F9KO2Tc2 (P2/c)
functional: r2SCAN+rVV10
mean Bader basin volume (K): 18.1 Å³
mean Bader basin volume (Tc): 8.9 Å³
mean Bader basin volume (O): 14.7 Å³
mean Bader basin volume (F): 13.6 Å³

ScMgNiRu (F-43m)
functional: r²SCAN
mean Bader basin volume (Sc): 10.2 Å³
mean Bader basin volume (Mg): 5.3 Å³
mean Bader basin volume (Ni): 19.2 Å³
mean Bader basin volume (Ru): 25.6 Å³

La3N6NbY2 (C2/m)
functional: r²SCAN
mean Bader basin volume (La): 19.3 Å³
mean Bader basin volume (Y): 13.2 Å³
mean Bader basin volume (Nb): 11.3 Å³
mean Bader basin volume (N): 14.7 Å³

Sr3Au3Si (C2/m)
functional: r²SCAN
mean Bader basin volume (Sr): 20.6 Å³
mean Bader basin volume (Au): 35.6 Å³
mean Bader basin volume (Si): 24.7 Å³

Ba3Mn2Ge4O14 (C2)
functional: r2SCAN+U
mean Bader basin volume (Ba): 24.0 Å³
mean Bader basin volume (Mn): 8.3 Å³
mean Bader basin volume (Ge): 8.0 Å³
mean Bader basin volume (O): 15.2 Å³

Ag3F6Rh (Fmmm)
functional: r²SCAN
mean Bader basin volume (Ag): 21.0 Å³
mean Bader basin volume (Rh): 11.7 Å³
mean Bader basin volume (F): 12.7 Å³

Ba2NpO6Pt (C2/m)
functional: r2SCAN+U
mean Bader basin volume (Ba): 23.6 Å³
mean Bader basin volume (Pt): 19.9 Å³
mean Bader basin volume (Np): 14.1 Å³
mean Bader basin volume (O): 13.7 Å³

AlAuCSc2 (P4/mmm)
functional: r²SCAN
mean Bader basin volume (Sc): 10.6 Å³
mean Bader basin volume (Au): 32.4 Å³
mean Bader basin volume (Al): 8.9 Å³
mean Bader basin volume (C): 18.1 Å³

BaLi2Si2Zn2 (R-3m)
functional: r²SCAN
mean Bader basin volume (Li): 3.7 Å³
mean Bader basin volume (Ba): 28.2 Å³
mean Bader basin volume (Zn): 21.2 Å³
mean Bader basin volume (Si): 31.2 Å³

As2CuFe2H2O10 (P-1)
functional: r2SCAN+U
mean Bader basin volume (Cu): 9.5 Å³
mean Bader basin volume (Fe): 7.7 Å³
mean Bader basin volume (H): 1.7 Å³
mean Bader basin volume (As): 7.7 Å³
mean Bader basin volume (O): 14.3 Å³

LaNiPtAl (R3m)
functional: r²SCAN
mean Bader basin volume (La): 22.4 Å³
mean Bader basin volume (Ni): 19.2 Å³
mean Bader basin volume (Pt): 28.7 Å³
mean Bader basin volume (Al): 9.0 Å³

YPd7P2 (I4/mmm)
functional: r²SCAN
mean Bader basin volume (Y): 13.2 Å³
mean Bader basin volume (Pd): 17.2 Å³
mean Bader basin volume (P): 13.1 Å³

BrRe3Se4 (P2_1/c)
functional: r²SCAN
mean Bader basin volume (Re): 14.4 Å³
mean Bader basin volume (Se): 29.8 Å³
mean Bader basin volume (Br): 34.9 Å³

B2BaS4 (Cccm)
functional: r²SCAN
mean Bader basin volume (Ba): 27.4 Å³
mean Bader basin volume (B): 3.8 Å³
mean Bader basin volume (S): 28.6 Å³

Bi2CeRb3S6 (C2/m)
functional: r2SCAN+rVV10
mean Bader basin volume (Rb): 27.8 Å³
mean Bader basin volume (Ce): 20.7 Å³
mean Bader basin volume (Bi): 22.4 Å³
mean Bader basin volume (S): 32.7 Å³

ThCr2Si2-type Co2NpSi2
functional: r²SCAN
mean Bader basin volume (Np): 19.1 Å³
mean Bader basin volume (Co): 13.1 Å³
mean Bader basin volume (Si): 14.2 Å³

CoMg30O32Sr (P4/mmm)
functional: r2SCAN+U
mean Bader basin volume (Sr): 13.1 Å³
mean Bader basin volume (Mg): 4.5 Å³
mean Bader basin volume (Co): 8.8 Å³
mean Bader basin volume (O): 14.3 Å³

Sr3Ni2Ga3 (Cmcm)
functional: r²SCAN
mean Bader basin volume (Sr): 21.0 Å³
mean Bader basin volume (Ni): 21.5 Å³
mean Bader basin volume (Ga): 27.6 Å³

FeO6Sr2U (P2_1/c)
functional: r2SCAN+U
mean Bader basin volume (Sr): 16.5 Å³
mean Bader basin volume (Fe): 9.6 Å³
mean Bader basin volume (U): 13.8 Å³
mean Bader basin volume (O): 14.0 Å³

Ca2Cl7Rb3 (I4/mmm)
functional: r2SCAN+rVV10
mean Bader basin volume (Rb): 30.4 Å³
mean Bader basin volume (Ca): 12.4 Å³
mean Bader basin volume (Cl): 35.9 Å³

DyO8RbS2 (Pnna)
functional: r²SCAN
mean Bader basin volume (Rb): 25.1 Å³
mean Bader basin volume (Dy): 13.1 Å³
mean Bader basin volume (S): 3.3 Å³
mean Bader basin volume (O): 14.7 Å³

Br5CdIn2Rb (I4/mcm)
functional: r2SCAN+rVV10
mean Bader basin volume (Rb): 27.4 Å³
mean Bader basin volume (Cd): 20.0 Å³
mean Bader basin volume (In): 28.3 Å³
mean Bader basin volume (Br): 36.3 Å³

MgZr5 (Cm)
functional: r²SCAN
mean Bader basin volume (Mg): 7.9 Å³
mean Bader basin volume (Zr): 26.1 Å³

CaCl6GaNp (P-31c)
functional: r2SCAN+U
mean Bader basin volume (Ca): 13.2 Å³
mean Bader basin volume (Ga): 25.6 Å³
mean Bader basin volume (Np): 21.5 Å³
mean Bader basin volume (Cl): 35.7 Å³